Simulation summary

Within r2SCAN+rVV10 and r2SCAN, CdBeTe2 (Cm) is found to have a C44 of 26.8 GPa, a C55 of 24.7 GPa, a C66 of 17.7 GPa, a C15 of 1.7 GPa, a C25 of 5.1 GPa and a C35 of -8.0 GPa. Ca2YSe3 (Immm) was studied in r2SCAN+rVV10, where its C44 equals 30.8 GPa, its C55 equals 69.0 GPa and its C66 equals 30.7 GPa. Within r²SCAN, Ti2MnCo3 (P-3m1) is found to have a C11 of 304 GPa, a C12 of 100 GPa, a C13 of 89.7 GPa, a C33 of 314 GPa, a C44 of 92.6 GPa and a C14 of 13.4 GPa. Hf4Ir3Cu (I4/mmm) was studied in r²SCAN, where its C11 equals 274 GPa, its C12 equals 134 GPa, its C13 equals 154 GPa, its C33 equals 169 GPa, its C44 equals 61.8 GPa and its C66 equals 44.2 GPa. AuZnGa2 (P21/m) was studied in r²SCAN, where its C11 equals 107 GPa, its C12 equals 72.7 GPa, its C13 equals 80.4 GPa, its C22 equals 139 GPa, its C23 equals 49.8 GPa and its C33 equals 173 GPa. BaP8 (P-1) was studied in r²SCAN, where its C44 equals 37.5 GPa, its C55 equals 24.5 GPa, its C66 equals 29.7 GPa, its C14 equals -3.2 GPa, its C15 equals -2.0 GPa and its C16 equals 2.8 GPa. Within r²SCAN, Pd13S2 (P-1) is found to have a C44 of 19.3 GPa, a C55 of 29.8 GPa, a C66 of 24.6 GPa, a C14 of -13.2 GPa, a C15 of 5.1 GPa and a C16 of 0.2 GPa. K3NpMo2O10 (P-1) was studied in r²SCAN, where its C24 equals 7.8 GPa, its C25 equals 1.9 GPa, its C26 equals -5.1 GPa, its C34 equals 5.6 GPa, its C35 equals -1.0 GPa and its C36 equals 0.3 GPa. Ag2MgPdF6 (C2/m) was studied in r²SCAN (remark: elastically unstable), where its C11 equals 82.5 GPa, its C12 equals 43.8 GPa, its C13 equals 49.2 GPa, its C22 equals 108 GPa, its C23 equals 79.4 GPa and its C33 equals 149 GPa. Within r²SCAN, BaZnSnF6 (P3) is found to have a C11 of 89.0 GPa, a C12 of 44.7 GPa, a C13 of 33.4 GPa, a C33 of 57.9 GPa, a C44 of 25.4 GPa and a C14 of 0.1 GPa. Pd2Ag2Ga7 (C2/m) was studied in r²SCAN, where its C11 equals 164 GPa, its C12 equals 79.4 GPa, its C13 equals 66.2 GPa, its C22 equals 140 GPa, its C23 equals 82.2 GPa and its C33 equals 117 GPa. Y6Mg23C (Fm-3m) was studied in r²SCAN, where its C11 equals 64.5 GPa, its C12 equals 33.4 GPa and its C44 equals 37.2 GPa.